At the r2SCAN+D3(BJ) level, C12H16Cl2AuN4O8 in P-1, #2 (remark: without LO-TO splitting) shows a top zone-centre optical mode of 3490 1/cm.